Q: What does r²SCAN give for CrPS (P2_13)?
A: The average on-site plus induced spin moment μs per Cr is 3 Bohr magnetons.

Task: estimate the r2SCAN+rVV10 and r2SCAN result for YInGeS4 (P2_1).
Answer: largest longitudinal component of the piezoelectric stress tensor in any direction 0.67 C m⁻², longitudinal piezoelectric d constant maximised over direction 9.2 pC/N, largest shear piezoelectric strain coefficient 16.0 pC/N, abs(dh) 12.5 pC/N, longitudinal g_max 53.2 mV m/N and (k_t²)_max 3.6 %

Task: estimate the r2SCAN with spin–orbit coupling result for holes in LaAu3Sc4O12 (Im-3).
Answer: peak thermoelectric power factor per relaxation time at room temperature 27 ×10¹⁰ W/(m K² s), peak thermoelectric power factor per relaxation time at 600 K 28 ×10¹⁰ W/(m K² s) and peak thermoelectric power factor per relaxation time at 900 K 26 ×10¹⁰ W/(m K² s)

Task: estimate the GGA-PBEsol result for cadmium zinc oxide (Cd2Zn5O7) (R3m).
Answer: min. optical phonon freq. at Γ (imag. as negative) 25.84 cm⁻¹